Simulation summary

Task: estimate the r2SCAN result for Ni₄Si₃ in I4̄3d.
Answer: shear modulus 18 GPa and E 51 GPa

Task: estimate the r2SCAN result for Sc₃RhO₆ in R3̄.
Answer: shear modulus 72.5 GPa, E 193 GPa, Poisson's ratio ν 0.33, D_calc 4.77 g cm⁻³, bulk modulus −V(∂P/∂V) 194 GPa and universal anisotropy 0.16

Task: estimate the r2SCAN+U result for Cr₂F₇ in Imma.
Answer: shear modulus 26.2 GPa, E 62.8 GPa, Poisson's ratio ν 0.20, D_calc 3.27 g cm⁻³, bulk modulus −V(∂P/∂V) 17.6 GPa and universal anisotropy 5.6

Q: What does r2SCAN give for AgIn₈ in I4/mmm?
A: The shear modulus is 5.7 GPa, the E is 16.4 GPa, the Poisson's ratio ν is 0.44, the D_calc is 7.60 g cm⁻³, the bulk modulus −V(∂P/∂V) is 45.5 GPa and the universal anisotropy is 0.52.

Task: estimate the r2SCAN result for Sc₃Ru₂Pt in P4/mmm.
Answer: shear modulus 66.3 GPa, E 174 GPa, Poisson's ratio ν 0.31, D_calc 8.84 g cm⁻³, bulk modulus −V(∂P/∂V) 154 GPa and universal anisotropy 0.20

Q: What does r2SCAN give for SrGaAsO in P63mc?
A: The shear modulus is 38.4 GPa, the E is 96.4 GPa, the Poisson's ratio ν is 0.25, the D_calc is 4.97 g cm⁻³, the bulk modulus −V(∂P/∂V) is 64.1 GPa and the universal anisotropy is 0.11.

Task: estimate the r2SCAN result for HfZrPd₄Al₂ in P6̄m2.
Answer: shear modulus 54.3 GPa, E 147 GPa, Poisson's ratio ν 0.35, D_calc 9.18 g cm⁻³, bulk modulus −V(∂P/∂V) 162 GPa and universal anisotropy 0.16

Task: estimate the r2SCAN result for PdPt₂ in I4/mmm.
Answer: shear modulus 60.3 GPa, E 167 GPa, Poisson's ratio ν 0.38, D_calc 18.1 g cm⁻³, bulk modulus −V(∂P/∂V) 232 GPa and universal anisotropy 0.54

Q: What does r2SCAN give for Sr₃Ni₂Ga₃ in C2/m?
A: The shear modulus is 23.8 GPa, the E is 60.0 GPa, the Poisson's ratio ν is 0.26, the D_calc is 5.03 g cm⁻³, the bulk modulus −V(∂P/∂V) is 41.0 GPa and the universal anisotropy is 0.86.

Q: What does r2SCAN give for Nb₅Mo₄ in I4/mmm?
A: The shear modulus is 80.1 GPa, the E is 214 GPa, the Poisson's ratio ν is 0.34, the D_calc is 9.31 g cm⁻³, the bulk modulus −V(∂P/∂V) is 217 GPa and the universal anisotropy is 0.49.

Task: estimate the r2SCAN result for LiV₃N₄ in P6₃/mmc.
Answer: shear modulus 144 GPa and E 357 GPa

Task: estimate the r2SCAN+rVV10 result for ZnBeTe₂ in Cm.
Answer: shear modulus 31.7 GPa, E 80.0 GPa, Poisson's ratio ν 0.26, D_calc 5.43 g cm⁻³, bulk modulus −V(∂P/∂V) 55.9 GPa and universal anisotropy 0.22

Task: estimate the r2SCAN result for TiTaIn₂ in P4/mmm.
Answer: shear modulus 61.0 GPa, E 156 GPa, Poisson's ratio ν 0.28, D_calc 9.91 g cm⁻³, bulk modulus −V(∂P/∂V) 117 GPa and universal anisotropy 1.3

Task: estimate the r2SCAN result for Ga₇Ta₈ReF₄₈ in P1.
Answer: shear modulus 7 GPa and E 16 GPa

Q: What does r2SCAN+rVV10 give for Cs₈CrAs₁₄O₄ in C2?
A: The shear modulus is 4 GPa and the E is 11 GPa.

Task: estimate the r2SCAN result for ZrFeAl in Imma.
Answer: shear modulus 86.2 GPa, E 208 GPa, Poisson's ratio ν 0.21, D_calc 5.95 g cm⁻³, bulk modulus −V(∂P/∂V) 119 GPa and universal anisotropy 0.13

Q: What does r2SCAN+U give for MgCoMnF₆ in P3̄1c?
A: The shear modulus is 39.3 GPa, the E is 104 GPa, the Poisson's ratio ν is 0.32, the D_calc is 3.95 g cm⁻³, the bulk modulus −V(∂P/∂V) is 93.0 GPa and the universal anisotropy is 0.53.

Task: estimate the r2SCAN result for V₆IrSn in Pm3̄.
Answer: shear modulus 96 GPa and E 249 GPa

Q: What does r2SCAN give for LaPt₃Ge in Cmcm?
A: The shear modulus is 34.9 GPa, the E is 97.3 GPa, the Poisson's ratio ν is 0.40, the D_calc is 13.7 g cm⁻³, the bulk modulus −V(∂P/∂V) is 156 GPa and the universal anisotropy is 0.67.

Task: estimate the r2SCAN+rVV10 result for Ba₂Bi in I4/mmm.
Answer: shear modulus 15.6 GPa, E 38.6 GPa, Poisson's ratio ν 0.24, D_calc 6.04 g cm⁻³, bulk modulus −V(∂P/∂V) 23.9 GPa and universal anisotropy 0.40

Q: What does r2SCAN+rVV10 give for BiAlCl₆ in P2₁/c?
A: The shear modulus is 7.2 GPa, the E is 17.9 GPa, the Poisson's ratio ν is 0.24, the D_calc is 3.28 g cm⁻³, the bulk modulus −V(∂P/∂V) is 9.2 GPa and the universal anisotropy is 1.2.

Q: What does r2SCAN give for Ni₂HfSb in P6₃/mmc?
A: The shear modulus is 69.3 GPa, the E is 182 GPa, the Poisson's ratio ν is 0.32, the D_calc is 11.1 g cm⁻³, the bulk modulus −V(∂P/∂V) is 162 GPa and the universal anisotropy is 0.13.

Task: estimate the r2SCAN result for Y₂AlSn₂ in Immm.
Answer: shear modulus 37.1 GPa, E 94.6 GPa, Poisson's ratio ν 0.28, D_calc 5.78 g cm⁻³, bulk modulus −V(∂P/∂V) 69.9 GPa and universal anisotropy 0.46

Q: What does r2SCAN give for ZnIn2Te4 in I-4?
A: The shear modulus is 17 GPa and the E is 42 GPa.